## CMn2Ta3 (P4_132)
GGA-PBE results
total magnetic moment: 0.00 μB per formula unit